DFT results

crystal; symmetry; theory; unit cell volume (Z = 2) [Å³]
Mg2InCuAl3Ge2; Amm2; HSE; 327.0